DFT results

Task: estimate the r2SCAN+rVV10 result for lanthanum yttrium sulfide (Pnma, #62).
Answer: one-dimensional r.m.s. amplitude of vibration of lanthanum atoms at 0 K 0.040 Å, one-dimensional r.m.s. amplitude of vibration of yttrium atoms at 0 K 0.040 Å and one-dimensional r.m.s. amplitude of vibration of sulfur atoms at 0 K 0.056 Å

Q: What does DFT-r2SCAN give for Hf2N2Se (P-3m1, #164)?
A: The one-dimensional r.m.s. amplitude of vibration of hafnium atoms at 0 K is 0.027 Å, the one-dimensional r.m.s. amplitude of vibration of nitrogen atoms at 0 K is 0.049 Å and the one-dimensional r.m.s. amplitude of vibration of selenium atoms at 0 K is 0.039 Å.

Q: What does DFT-r2SCAN give for O6RhY2Zn (P21/c, #14)?
A: The one-dimensional r.m.s. amplitude of vibration of yttrium atoms at 0 K is 0.037 Å, the one-dimensional r.m.s. amplitude of vibration of zinc atoms at 0 K is 0.040 Å, the one-dimensional r.m.s. amplitude of vibration of rhodium atoms at 0 K is 0.030 Å and the one-dimensional r.m.s. amplitude of vibration of oxygen atoms at 0 K is 0.056 Å.

Q: What does DFT-r2SCAN give for Na2PtSe2 (Cmc21, #36)?
A: The one-dimensional r.m.s. amplitude of vibration of sodium atoms at 0 K is 0.077 Å, the one-dimensional r.m.s. amplitude of vibration of platinum atoms at 0 K is 0.033 Å and the one-dimensional r.m.s. amplitude of vibration of selenium atoms at 0 K is 0.044 Å.

Q: What does DFT-r2SCAN give for α-strontium uranate?
A: The one-dimensional r.m.s. amplitude of vibration of strontium atoms at 0 K is 0.037 Å, the one-dimensional r.m.s. amplitude of vibration of uranium atoms at 0 K is 0.025 Å and the one-dimensional r.m.s. amplitude of vibration of oxygen atoms at 0 K is 0.056 Å.

Q: What does r2SCAN+rVV10 give for tsumoite (bismuth monotelluride)?
A: The one-dimensional r.m.s. amplitude of vibration of bismuth atoms at 0 K is 0.039 Å and the one-dimensional r.m.s. amplitude of vibration of tellurium atoms at 0 K is 0.041 Å.

Q: What does DFT-r2SCAN give for Al4Ba6O15Sc2 (P2/c, #13)?
A: The one-dimensional r.m.s. amplitude of vibration of barium atoms at 0 K is 0.036 Å, the one-dimensional r.m.s. amplitude of vibration of scandium atoms at 0 K is 0.043 Å, the one-dimensional r.m.s. amplitude of vibration of aluminum atoms at 0 K is 0.042 Å and the one-dimensional r.m.s. amplitude of vibration of oxygen atoms at 0 K is 0.061 Å.

Q: What does r2SCAN+rVV10 give for RhSiTe3 (R-3)?
A: The one-dimensional r.m.s. amplitude of vibration of rhodium atoms at 0 K is 0.036 Å, the one-dimensional r.m.s. amplitude of vibration of silicon atoms at 0 K is 0.051 Å and the one-dimensional r.m.s. amplitude of vibration of tellurium atoms at 0 K is 0.038 Å.

Task: estimate the DFT-r2SCAN result for HfO12P3Ta (R3c, #161).
Answer: one-dimensional r.m.s. amplitude of vibration of hafnium atoms at 0 K 0.029 Å, one-dimensional r.m.s. amplitude of vibration of tantalum atoms at 0 K 0.027 Å, one-dimensional r.m.s. amplitude of vibration of phosphorus atoms at 0 K 0.039 Å and one-dimensional r.m.s. amplitude of vibration of oxygen atoms at 0 K 0.063 Å

Q: What does DFT-r2SCAN give for α-zirconium monosilicide?
A: The one-dimensional r.m.s. amplitude of vibration of zirconium atoms at 0 K is 0.033 Å and the one-dimensional r.m.s. amplitude of vibration of silicon atoms at 0 K is 0.045 Å.

Task: estimate the DFT-r2SCAN result for H6NaRhSr (F-43m, #216).
Answer: one-dimensional r.m.s. amplitude of vibration of sodium atoms at 0 K 0.074 Å, one-dimensional r.m.s. amplitude of vibration of strontium atoms at 0 K 0.043 Å, one-dimensional r.m.s. amplitude of vibration of rhodium atoms at 0 K 0.039 Å and one-dimensional r.m.s. amplitude of vibration of hydrogen atoms at 0 K 0.143 Å

Task: estimate the r2SCAN+U result for huanghoite (BaC2CeFO6).
Answer: one-dimensional r.m.s. amplitude of vibration of barium atoms at 0 K 0.043 Å, one-dimensional r.m.s. amplitude of vibration of cerium atoms at 0 K 0.034 Å, one-dimensional r.m.s. amplitude of vibration of carbon atoms at 0 K 0.052 Å, one-dimensional r.m.s. amplitude of vibration of oxygen atoms at 0 K 0.064 Å and one-dimensional r.m.s. amplitude of vibration of fluorine atoms at 0 K 0.081 Å

Task: estimate the r2SCAN+rVV10 result for diindium triselenide (I41md, #109).
Answer: one-dimensional r.m.s. amplitude of vibration of indium atoms at 0 K 0.046 Å and one-dimensional r.m.s. amplitude of vibration of selenium atoms at 0 K 0.053 Å

Task: estimate the DFT-r2SCAN result for ditungsten nitride (P63/mmc, #194).
Answer: one-dimensional r.m.s. amplitude of vibration of tungsten atoms at 0 K 0.025 Å and one-dimensional r.m.s. amplitude of vibration of nitrogen atoms at 0 K 0.049 Å

Task: estimate the r2SCAN+rVV10 result for iridium(III) bromide (C2/m, #12).
Answer: one-dimensional r.m.s. amplitude of vibration of iridium atoms at 0 K 0.031 Å and one-dimensional r.m.s. amplitude of vibration of bromine atoms at 0 K 0.044 Å

Q: What does DFT-r2SCAN give for AgSTl (Pnma, #62)?
A: The one-dimensional r.m.s. amplitude of vibration of thallium atoms at 0 K is 0.048 Å, the one-dimensional r.m.s. amplitude of vibration of silver atoms at 0 K is 0.055 Å and the one-dimensional r.m.s. amplitude of vibration of sulfur atoms at 0 K is 0.063 Å.

Q: What does DFT-r2SCAN give for iridium sesquisulfide (R-3c, #167)?
A: The one-dimensional r.m.s. amplitude of vibration of iridium atoms at 0 K is 0.026 Å and the one-dimensional r.m.s. amplitude of vibration of sulfur atoms at 0 K is 0.040 Å.

Q: What does DFT-r2SCAN give for GaO3Sc (P63cm, #185)?
A: The one-dimensional r.m.s. amplitude of vibration of scandium atoms at 0 K is 0.040 Å, the one-dimensional r.m.s. amplitude of vibration of gallium atoms at 0 K is 0.035 Å and the one-dimensional r.m.s. amplitude of vibration of oxygen atoms at 0 K is 0.052 Å.

Task: estimate the DFT-r2SCAN result for BaCa2F6 (C2/m, #12).
Answer: one-dimensional r.m.s. amplitude of vibration of barium atoms at 0 K 0.042 Å, one-dimensional r.m.s. amplitude of vibration of calcium atoms at 0 K 0.049 Å and one-dimensional r.m.s. amplitude of vibration of fluorine atoms at 0 K 0.073 Å

Task: estimate the DFT-r2SCAN result for rhombohedral copper scandium oxide.
Answer: one-dimensional r.m.s. amplitude of vibration of copper atoms at 0 K 0.052 Å, one-dimensional r.m.s. amplitude of vibration of scandium atoms at 0 K 0.043 Å and one-dimensional r.m.s. amplitude of vibration of oxygen atoms at 0 K 0.053 Å

Task: estimate the DFT-r2SCAN result for Ba2CaO6Se (Fm-3m, #225).
Answer: one-dimensional r.m.s. amplitude of vibration of barium atoms at 0 K 0.035 Å, one-dimensional r.m.s. amplitude of vibration of calcium atoms at 0 K 0.043 Å, one-dimensional r.m.s. amplitude of vibration of selenium atoms at 0 K 0.031 Å and one-dimensional r.m.s. amplitude of vibration of oxygen atoms at 0 K 0.058 Å

Task: estimate the DFT-r2SCAN result for FeCoP (Pnma).
Answer: one-dimensional r.m.s. amplitude of vibration of iron atoms at 0 K 0.040 Å, one-dimensional r.m.s. amplitude of vibration of cobalt atoms at 0 K 0.036 Å and one-dimensional r.m.s. amplitude of vibration of phosphorus atoms at 0 K 0.042 Å

Q: What does r2SCAN+U give for Ba2MnTaO6 (I4/mmm)?
A: The one-dimensional r.m.s. amplitude of vibration of barium atoms at 0 K is 0.034 Å, the one-dimensional r.m.s. amplitude of vibration of manganese atoms at 0 K is 0.038 Å, the one-dimensional r.m.s. amplitude of vibration of tantalum atoms at 0 K is 0.026 Å and the one-dimensional r.m.s. amplitude of vibration of oxygen atoms at 0 K is 0.057 Å.

Q: What does DFT-r2SCAN give for N3SbSc4 (P63/mmc, #194)?
A: The one-dimensional r.m.s. amplitude of vibration of scandium atoms at 0 K is 0.040 Å, the one-dimensional r.m.s. amplitude of vibration of antimony atoms at 0 K is 0.035 Å and the one-dimensional r.m.s. amplitude of vibration of nitrogen atoms at 0 K is 0.053 Å.

Q: What does r2SCAN+U give for CaO5V2 (Pmmn, #59)?
A: The one-dimensional r.m.s. amplitude of vibration of calcium atoms at 0 K is 0.048 Å, the one-dimensional r.m.s. amplitude of vibration of vanadium atoms at 0 K is 0.037 Å and the one-dimensional r.m.s. amplitude of vibration of oxygen atoms at 0 K is 0.058 Å.

Task: estimate the DFT-r2SCAN result for Cs3Ir2H9 (P63/mmc).
Answer: one-dimensional r.m.s. amplitude of vibration of cesium atoms at 0 K 0.051 Å, one-dimensional r.m.s. amplitude of vibration of iridium atoms at 0 K 0.039 Å and one-dimensional r.m.s. amplitude of vibration of hydrogen atoms at 0 K 0.144 Å

Task: estimate the r2SCAN+rVV10 result for Se5SnSr4 (I4, #79).
Answer: one-dimensional r.m.s. amplitude of vibration of strontium atoms at 0 K 0.044 Å, one-dimensional r.m.s. amplitude of vibration of tin atoms at 0 K 0.046 Å and one-dimensional r.m.s. amplitude of vibration of selenium atoms at 0 K 0.045 Å

Task: estimate the DFT-r2SCAN result for half-Heusler TiCoSb (F-43m).
Answer: one-dimensional r.m.s. amplitude of vibration of titanium atoms at 0 K 0.040 Å, one-dimensional r.m.s. amplitude of vibration of cobalt atoms at 0 K 0.037 Å and one-dimensional r.m.s. amplitude of vibration of antimony atoms at 0 K 0.031 Å

Q: What does r2SCAN+rVV10 give for uranium antimonide (Pm-3m, #221)?
A: The one-dimensional r.m.s. amplitude of vibration of uranium atoms at 0 K is 0.032 Å and the one-dimensional r.m.s. amplitude of vibration of antimony atoms at 0 K is 0.037 Å.

Q: What does DFT-r2SCAN give for Pd5Se8 (F-43m, #216)?
A: The one-dimensional r.m.s. amplitude of vibration of palladium atoms at 0 K is 0.037 Å and the one-dimensional r.m.s. amplitude of vibration of selenium atoms at 0 K is 0.042 Å.

Q: What does DFT-r2SCAN give for B2 PtSc (Pm-3m, #221)?
A: The one-dimensional r.m.s. amplitude of vibration of scandium atoms at 0 K is 0.046 Å and the one-dimensional r.m.s. amplitude of vibration of platinum atoms at 0 K is 0.044 Å.